Computed values

Crystal; Symmetry; Case; Method; Result
K3BrCl2; P-3m1; -; r²SCAN+rVV10; energy separation between the two highest valence bands 0.00 eV
LaV3O9; C2221; -; DFT-r2SCAN; "frequency ω of the strongest infrared-active mode 831 cm-1; integrated molar absorption coefficient of the strongest IR band 2607 km/mol; sum of IR intensities 14444 km/mol; highest longitudinal-optic (LO) polar mode frequency 1039 cm-1"
La3ZrIr2Rh2; P4mm; -; PBEsol+DMFT; "largest paramagnetic-state d-shell local moment at long times 0.082 μ_B; instantaneous d-shell moment (maximum over sites) 1.209 μ_B; quasiparticle mass enhancement 1/Z 1.040"
BaCdGaF7; C2/c; -; r²SCAN shifted to the HSE06 gap; "photon energy hν at the 1 per micron onset of direct absorption 7.39 eV; calculated optical absorption onset relative to Eg 0.53 eV; photon energy hν at the 10 per micron onset of direct absorption 8.06 eV; coefficient of direct absorption for 589 nm light 0.00 per μm; limiting efficiency of a 0.5-micrometre-thick solar cell based on the direct absorption spectrum 0.0 %"
Ba2MgC6O6N6; R-3; N-on-O antisite (NO); r²SCAN with HSE06 band edges; "(+2/+1) thermodynamic transition level above the valence band edge 0.83 eV; (+2/+1) thermodynamic transition level below the conduction band edge 4.86 eV; (+1/0) thermodynamic transition level above the valence band edge 1.45 eV; donor ionization energy (+1/0) 4.24 eV; acceptor ionization energy (0/−1) 2.82 eV; (0/−1) thermodynamic transition level below the conduction band edge 2.88 eV"
Ti2Ni2AlSb; I-42d; -; HSE06+SOC; "a-axis electrical conductivity per relaxation time σ/τ of the undoped material at 600 K 0.010 ×10¹⁸ per Ω m s; a-axis electrical conductivity per relaxation time σ/τ of the undoped material at 900 K 0.22 ×10¹⁸ per Ω m s; undoped conductivity σ along lattice vector c divided by scattering time τ at 600 K 0.0085 ×10¹⁸ per Ω m s; undoped conductivity σ along lattice vector c divided by scattering time τ at 900 K 0.19 ×10¹⁸ per Ω m s"
HfZr2SiO8; I-42m; at p = 10 GPa; DFT-r2SCAN; εs 19.1
ZrGa; I41/amd; -; DFT-r2SCAN; "free-carrier plasma frequency 3.25 eV; root-mean-square Fermi velocity 4.07 ×10⁵ m/s; resistivity–mean free path product (ρλ) 19.7 ×10⁻¹⁶ Ω m²; lowest plasma frequency ωp 2.16 eV; max. plasma freq. 3.67 eV; resistivity scaling figure of merit ρλ for the best axis 15.4 ×10⁻¹⁶ Ω m²"